First-principles data

Calculations on O on C's site next to interstitial H in 4H-SiC (P63mc) with r2SCAN yield a metastable triple donor level (2+/3+) above E$_v$ of 0.99 eV, a metastable donor level (0/+) above E$_v$ of 2.44 eV and a metastable acceptor level (-/0) above E$_v$ of 2.60 eV. Calculations on HfLa$_7$ (Fm-3m) with r2SCAN yield a Hf spin moment magnitude (with SOC) of 0.40 μB. Calculations on Nb$_2$Ti$_3$Sr$_4$O$_{15}$ (R-3m) with r2SCAN yield a Ti–O nearest-neighbor distance of 1.95 Å, a Nb–O nearest-neighbor distance of 1.97 Å and a Sr–O nearest-neighbor distance of 2.73 Å. Calculations on a substitutional potassium impurity at the rubidium site in RbH2SeI (Pmma, No. 51) (1 out of 8) with PBEsol (remark: doubtful: it relaxed to a cell whose proportions differ from the given one's by over 8%) yield a substitution energy E$_{sub}$ of 0.09 eV. Calculations on InNb$_4$SiC$_2$ (P-6m2) with r2SCAN yield an ε$_2$ at 0.5 eV excluding the intraband (Drude) term of 42, an ε$_2$ at 0.75 eV excluding the intraband (Drude) term of 47, an ε$_2$ at 1 eV excluding the intraband (Drude) term of 37, an ε$_2$ at 1.25 eV excluding the intraband (Drude) term of 35, an ε$_2$ at 1.5 eV excluding the intraband (Drude) term of 20 and an ε$_2$ at 2 eV excluding the intraband (Drude) term of 22. Calculations on BiTeI (P3m1) with r2SCAN+rVV10 and r2SCAN (remark: signs depend on the cell's orientation) yield a piezoelectric stress constant (e$_{15}$) of 0.10 C/m², a piezoelectric stress constant (e$_{22}$) of -0.28 C/m², a piezoelectric stress constant (e$_{31}$) of -0.16 C/m² and a piezoelectric stress constant (e$_{33}$) of -0.25 C/m². With r2SCAN+rVV10, we obtain for rhombohedral Sb$_2$Te$_3$(0001)/monoclinic As$_2$S$_3$(010) a work of separation (WoS) of 0.264 J/m2, a shortest interatomic distance across the interface of 3.38 Å and an interface dipole of -0.137 eV. With r2SCAN+rVV10, we obtain for glassy Si$_{0.57}$Ca$_{0.22}$Al$_{0.21}$O$_{1.198}$N$_{0.318}$ (remark: a learned potential made the glass; this method failed its lab check; its conductivities tend to be low) an Allen-Feldman thermal conductivity at 300 K of 0.960 W m-1 K-1 and a thermal diffusivity at 300 K of 0.475 mm²/s. Calculations on a vacant S site (Va$_{S}$) in B1 BaS with DD-RSH-CAM (remark: further charges may be stable) yield a double donor level (+/2+) above E$_v$ of 2.37 eV, a double donor level (+/2+) below E$_c$ of 1.52 eV, a donor level (0/+) above E$_v$ of 3.55 eV and a donor level (0/+) below E$_c$ of 0.34 eV. With r2SCAN, we obtain for the (001) face of Ga$_4$Co$_3$Mn (P4/mmm) (outermost layer half a layer of Mn, subsurface Ga) a work function φ of 3.99 eV. With r2SCAN+rVV10, we obtain for RuNb2O7 (P63/mmc) a formation enthalpy of -2.20 eV atom⁻¹. With r2SCAN, we obtain for Ga$_2$PdCa$_2$ (C2/m) a 3d-projected local density of states at the Fermi level per eV per calcium atom of 0.39, a 4d-projected local density of states at the Fermi level per eV per palladium atom of 0.21, a 4s-projected local density of states at the Fermi level per eV per gallium atom of 0.042 and a 4p-projected local density of states at the Fermi level per eV per gallium atom of 0.75. With r2SCAN, we obtain for FeAgOSe (P4/nmm) an abs(C$_Q$) for O of 2.19 MHz, a highest NQR transition frequency for O of 0.656 MHz, an electric field gradient V$_{zz}$ at Se of -5.21 ×10²¹ V/m² and an electric field gradient asymmetry η at the selenium nucleus of 0.27. With PBEsol, we obtain for GaIn$_2$P$_2$Sb (Cm) a mean atomic volume of 26.2 Å³ per atom. Calculations on MoVSiGe$_3$ (Cm) with PBEsol yield a formation enthalpy of -0.30 eV atom⁻¹. Calculations on TiMnBi$_2$O$_6$ (Pm) with r2SCAN+U yield a net magnetization of 0.00 μB per atom. Calculations on Cs2Sc2NpTe6 (C2/m) with r2SCAN+rVV10 yield a cohesion energy of 4.11 eV atom⁻¹, a ρ of 5.24 g/cm3 and an E$_{form}$ (SOC) of -1.380 eV atom⁻¹. Calculations on B$_3$P$_2$As (Pmm2) with GFN1-xTB (tight binding) yield a polycrystalline longitudinal elastic wave velocity v$_l$ of 9.407 km/s, a transverse acoustic velocity v$_T$ in polycrystalline form of 5.911 km/s and a θ$_D$^el of 838.5 K. Calculations on TcAg$_3$I$_2$Cl$_6$ (C2/m) with r2SCAN+rVV10 yield a resistivity × MFP, worst axis of 143 ×10⁻¹⁶ Ω m² and a transport spin polarization P$_t$ of 97 %. Calculations on glassy 68SiO$_2$·32MgO with r2SCAN+rVV10 (remark: a learned potential made the glass; this method failed its lab check; its conductivities tend to be low) yield an Allen-Feldman thermal conductivity at 600 K of 1.21 W m-1 K-1. With r2SCAN with the gap of HSE06, with independent particles, we obtain for Nb$_2$Bi$_2$Li$_2$O$_9$ (P-3c1) a thin-film extinction coefficient (k) at λ = 365 nm of 0.00 and a thin-film refractive index (n) at λ = 365 nm of 2.31. Calculations on β-MgCl2 (P-3m1) with r2SCAN and r2SCAN+rVV10 yield an ω$_{LO}$,max of 401 1/cm. Calculations on Re$_2$C (P6$_3$mc) with HSE06 yield a calculated electronic band gap of 0.00 eV. Calculations on FeMg$_3$O$_4$ (P-1) with r2SCAN+U yield an electric field gradient V$_{zz}$ at Fe of 18.7 ×10²¹ V/m² and an electric field gradient asymmetry η at the iron nucleus of 0.21.